Simulation summary

RhIrSb2S2 (P21) by r2SCAN → unit cell volume 223.8 Å³, number of formula units Z 2, volume per atom 18.65 Å³